PET-MAD-S 1.6 (machine-learned potential) predicts that Ga3PAsSb (P3m1) (-2% uniaxial strain along [0001]) has an energy relative to the unstrained cell of 3.870 meV/atom and a uniaxial stress, positive in tension of -2.546 GPa.

r2SCAN predicts that WRh2Ir (Ama2) has a volume of 14 Å³ per atom.

r2SCAN predicts that VMnMgS₄ (Imm2) has a magnetisation of 0.52 T and a spin polarisation at Fermi level of 100 %.

r2SCAN gives CsH₂AsO₃S (Cm) a nearest neighbours (H–O) of 1.01 Å, a nearest neighbours (As–O) of 1.68 Å, a nearest neighbours (As–S) of 2.09 Å and a nearest neighbours (Cs–O) of 3.19 Å.